Simulation summary

[r2SCAN+rVV10 shifted to the HSE06 gap] C11H16N4O5 (P2_1): photon energy at which the direct absorption coefficient reaches 1 μm⁻¹ = 5.41 eV, calculated energy difference ΔE (absorption onset minus band gap) = 0.21 eV, photon energy at which the direct absorption coefficient reaches 10 μm⁻¹ = 5.63 eV, direct contribution to the absorption coefficient at 589 nm = 0.00 per μm, ideal solar cell efficiency η (thickness L = 0.5 μm, direct absorption) = 0.0 %
[r2SCAN shifted to the HSE06 gap] n = 2 Ruddlesden–Popper Sr3Ti2O7: photon energy at which the direct absorption coefficient reaches 1 μm⁻¹ = 3.80 eV, calculated energy difference ΔE (absorption onset minus band gap) = 0.36 eV, photon energy at which the direct absorption coefficient reaches 10 μm⁻¹ = 4.43 eV, direct contribution to the absorption coefficient at 589 nm = 0.00 per μm, ideal solar cell efficiency η (thickness L = 0.5 μm, direct absorption) = 0.2 %
[r2SCAN+rVV10 shifted to the HSE06 gap] cesium thallium actinium bromide CsTl2AcBr6 (R3): photon energy at which the direct absorption coefficient reaches 1 μm⁻¹ = 4.87 eV, calculated energy difference ΔE (absorption onset minus band gap) = 0.26 eV, photon energy at which the direct absorption coefficient reaches 10 μm⁻¹ = 4.88 eV, direct contribution to the absorption coefficient at 589 nm = 0.00 per μm, ideal solar cell efficiency η (thickness L = 0.5 μm, direct absorption) = 0.0 %
[r2SCAN shifted to the HSE06 gap] As1 Cl1 Cu2 O4 (P2_1/m): photon energy at which the direct absorption coefficient reaches 1 μm⁻¹ = 3.66 eV, calculated energy difference ΔE (absorption onset minus band gap) = 0.48 eV, photon energy at which the direct absorption coefficient reaches 10 μm⁻¹ = 3.79 eV, direct contribution to the absorption coefficient at 589 nm = 0.00 per μm, ideal solar cell efficiency η (thickness L = 0.5 μm, direct absorption) = 1.2 %
[r2SCAN shifted to the HSE06 gap] Cs3 O8 Te2 Tl1 (P-3m1): photon energy at which the direct absorption coefficient reaches 1 μm⁻¹ = 4.38 eV, calculated energy difference ΔE (absorption onset minus band gap) = 0.48 eV, photon energy at which the direct absorption coefficient reaches 10 μm⁻¹ = 4.42 eV, direct contribution to the absorption coefficient at 589 nm = 0.00 per μm, ideal solar cell efficiency η (thickness L = 0.5 μm, direct absorption) = 0.0 %
[r2SCAN+rVV10 shifted to the HSE06 gap] cesium zinc hafnium sulfide Cs2ZnHfS4 (Fddd): photon energy at which the direct absorption coefficient reaches 1 μm⁻¹ = 4.43 eV, calculated energy difference ΔE (absorption onset minus band gap) = 0.19 eV, photon energy at which the direct absorption coefficient reaches 10 μm⁻¹ = 4.68 eV, direct contribution to the absorption coefficient at 589 nm = 0.00 per μm, ideal solar cell efficiency η (thickness L = 0.5 μm, direct absorption) = 0.0 %
[r2SCAN+rVV10 shifted to the HSE06 gap] rubidium samarium sulfide RbSmS2 (R-3m) (remark: 4f levels left out): photon energy at which the direct absorption coefficient reaches 1 μm⁻¹ = 3.72 eV, calculated energy difference ΔE (absorption onset minus band gap) = 0.58 eV, photon energy at which the direct absorption coefficient reaches 10 μm⁻¹ = 3.80 eV, direct contribution to the absorption coefficient at 589 nm = 0.00 per μm, ideal solar cell efficiency η (thickness L = 0.5 μm, direct absorption) = 0.4 %
[r2SCAN+rVV10 shifted to the HSE06 gap] C10H20Cl2N2O2Si2 (P2_1/c): photon energy at which the direct absorption coefficient reaches 1 μm⁻¹ = 5.97 eV, calculated energy difference ΔE (absorption onset minus band gap) = 0.04 eV, photon energy at which the direct absorption coefficient reaches 10 μm⁻¹ = 6.04 eV, direct contribution to the absorption coefficient at 589 nm = 0.00 per μm, ideal solar cell efficiency η (thickness L = 0.5 μm, direct absorption) = 0.0 %
[r2SCAN shifted to the HSE06 gap+SOC] PbMgF4 (Cmc21): photon energy at which the direct absorption coefficient reaches 1 μm⁻¹ = 6.01 eV, calculated energy difference ΔE (absorption onset minus band gap) = 0.11 eV, photon energy at which the direct absorption coefficient reaches 10 μm⁻¹ = 6.15 eV, direct contribution to the absorption coefficient at 589 nm = 0.00 per μm, ideal solar cell efficiency η (thickness L = 0.5 μm, direct absorption) = 0.0 %
[r2SCAN shifted to the HSE06 gap] lanthanum cadmium oxide La2CdO4 (C2/m): photon energy at which the direct absorption coefficient reaches 1 μm⁻¹ = 4.01 eV, calculated energy difference ΔE (absorption onset minus band gap) = 0.27 eV, photon energy at which the direct absorption coefficient reaches 10 μm⁻¹ = 5.19 eV, direct contribution to the absorption coefficient at 589 nm = 0.00 per μm, ideal solar cell efficiency η (thickness L = 0.5 μm, direct absorption) = 0.2 %
[r2SCAN+U+rVV10 shifted to the HSE06 gap] cesium magnesium manganese bromide CsMgMnBr5 (C2/c): photon energy at which the direct absorption coefficient reaches 1 μm⁻¹ = 4.87 eV, calculated energy difference ΔE (absorption onset minus band gap) = 0.07 eV, photon energy at which the direct absorption coefficient reaches 10 μm⁻¹ = 5.32 eV, direct contribution to the absorption coefficient at 589 nm = 0.00 per μm, ideal solar cell efficiency η (thickness L = 0.5 μm, direct absorption) = 0.0 %
[r2SCAN+rVV10 shifted to the HSE06 gap] Ba2 Ca1 I2 O2 (I4/mmm): photon energy at which the direct absorption coefficient reaches 1 μm⁻¹ = 5.05 eV, calculated energy difference ΔE (absorption onset minus band gap) = 0.65 eV, photon energy at which the direct absorption coefficient reaches 10 μm⁻¹ = 5.74 eV, direct contribution to the absorption coefficient at 589 nm = 0.00 per μm, ideal solar cell efficiency η (thickness L = 0.5 μm, direct absorption) = 0.0 %
[r2SCAN shifted to the HSE06 gap] C1 Hf1 Li1 O7 P1 (Pmn2_1): photon energy at which the direct absorption coefficient reaches 1 μm⁻¹ = 7.09 eV, calculated energy difference ΔE (absorption onset minus band gap) = 0.05 eV, photon energy at which the direct absorption coefficient reaches 10 μm⁻¹ = 7.58 eV, direct contribution to the absorption coefficient at 589 nm = 0.00 per μm, ideal solar cell efficiency η (thickness L = 0.5 μm, direct absorption) = 0.0 %
[r2SCAN+U shifted to the HSE06 gap] B1 Mn1 Na3 O7 P1 (P2_1/m): photon energy at which the direct absorption coefficient reaches 1 μm⁻¹ = 3.67 eV, calculated energy difference ΔE (absorption onset minus band gap) = 0.03 eV, photon energy at which the direct absorption coefficient reaches 10 μm⁻¹ = 4.50 eV, direct contribution to the absorption coefficient at 589 nm = 0.00 per μm, ideal solar cell efficiency η (thickness L = 0.5 μm, direct absorption) = 0.4 %
[r2SCAN+U+rVV10 shifted to the HSE06 gap] V(C4O4)(OH)·3H2O (P-1): photon energy at which the direct absorption coefficient reaches 1 μm⁻¹ = 3.04 eV, calculated energy difference ΔE (absorption onset minus band gap) = 0.00 eV, photon energy at which the direct absorption coefficient reaches 10 μm⁻¹ = 3.89 eV, direct contribution to the absorption coefficient at 589 nm = 0.00 per μm, ideal solar cell efficiency η (thickness L = 0.5 μm, direct absorption) = 3.0 %
[r2SCAN shifted to the HSE06 gap] apatite-type Pb5(AsO4)3Cl: photon energy at which the direct absorption coefficient reaches 1 μm⁻¹ = 4.66 eV, calculated energy difference ΔE (absorption onset minus band gap) = 0.36 eV, photon energy at which the direct absorption coefficient reaches 10 μm⁻¹ = 4.98 eV, direct contribution to the absorption coefficient at 589 nm = 0.00 per μm, ideal solar cell efficiency η (thickness L = 0.5 μm, direct absorption) = 0.0 %
[r2SCAN+rVV10 shifted to the HSE06 gap] calcium magnesium selenide Ca4MgSe5 (R-3m): photon energy at which the direct absorption coefficient reaches 1 μm⁻¹ = 3.97 eV, calculated energy difference ΔE (absorption onset minus band gap) = 0.97 eV, photon energy at which the direct absorption coefficient reaches 10 μm⁻¹ = 4.15 eV, direct contribution to the absorption coefficient at 589 nm = 0.00 per μm, ideal solar cell efficiency η (thickness L = 0.5 μm, direct absorption) = 0.0 %
[r2SCAN+rVV10 shifted to the HSE06 gap] K3ZnCl5 (I4/mcm): photon energy at which the direct absorption coefficient reaches 1 μm⁻¹ = 5.89 eV, calculated energy difference ΔE (absorption onset minus band gap) = 0.19 eV, photon energy at which the direct absorption coefficient reaches 10 μm⁻¹ = 6.82 eV, direct contribution to the absorption coefficient at 589 nm = 0.00 per μm, ideal solar cell efficiency η (thickness L = 0.5 μm, direct absorption) = 0.0 %
[r2SCAN+rVV10 shifted to the HSE06 gap] ordered Cs1.5Rb0.5TeO3 (P-3m1): photon energy at which the direct absorption coefficient reaches 1 μm⁻¹ = 4.81 eV, calculated energy difference ΔE (absorption onset minus band gap) = 0.16 eV, photon energy at which the direct absorption coefficient reaches 10 μm⁻¹ = 4.85 eV, direct contribution to the absorption coefficient at 589 nm = 0.00 per μm, ideal solar cell efficiency η (thickness L = 0.5 μm, direct absorption) = 0.0 %
[r2SCAN+rVV10 shifted to the HSE06 gap] cesium lanthanum sulfide CsLaS2 (R-3m): photon energy at which the direct absorption coefficient reaches 1 μm⁻¹ = 3.53 eV, calculated energy difference ΔE (absorption onset minus band gap) = 0.21 eV, photon energy at which the direct absorption coefficient reaches 10 μm⁻¹ = 3.73 eV, direct contribution to the absorption coefficient at 589 nm = 0.00 per μm, ideal solar cell efficiency η (thickness L = 0.5 μm, direct absorption) = 1.0 %
[r2SCAN shifted to the HSE06 gap] B2 Ba1 H2 O5 (P2/c): photon energy at which the direct absorption coefficient reaches 1 μm⁻¹ = 7.64 eV, calculated energy difference ΔE (absorption onset minus band gap) = 0.94 eV, photon energy at which the direct absorption coefficient reaches 10 μm⁻¹ = 8.23 eV, direct contribution to the absorption coefficient at 589 nm = 0.00 per μm, ideal solar cell efficiency η (thickness L = 0.5 μm, direct absorption) = 0.0 %
[r2SCAN+rVV10 shifted to the HSE06 gap] C5H12ClN3O2 (P2_1): photon energy at which the direct absorption coefficient reaches 1 μm⁻¹ = 6.14 eV, calculated energy difference ΔE (absorption onset minus band gap) = 0.06 eV, photon energy at which the direct absorption coefficient reaches 10 μm⁻¹ = 6.79 eV, direct contribution to the absorption coefficient at 589 nm = 0.00 per μm, ideal solar cell efficiency η (thickness L = 0.5 μm, direct absorption) = 0.0 %
[r2SCAN shifted to the HSE06 gap] Sr3SeO6 (Cc): photon energy at which the direct absorption coefficient reaches 1 μm⁻¹ = 5.11 eV, calculated energy difference ΔE (absorption onset minus band gap) = 0.67 eV, photon energy at which the direct absorption coefficient reaches 10 μm⁻¹ = 5.62 eV, direct contribution to the absorption coefficient at 589 nm = 0.00 per μm, ideal solar cell efficiency η (thickness L = 0.5 μm, direct absorption) = 0.0 %
[r2SCAN+rVV10 shifted to the HSE06 gap] cadmium scandium indium chloride CdScInCl6 (P312): photon energy at which the direct absorption coefficient reaches 1 μm⁻¹ = 3.61 eV, calculated energy difference ΔE (absorption onset minus band gap) = 0.22 eV, photon energy at which the direct absorption coefficient reaches 10 μm⁻¹ = 3.74 eV, direct contribution to the absorption coefficient at 589 nm = 0.00 per μm, ideal solar cell efficiency η (thickness L = 0.5 μm, direct absorption) = 0.9 %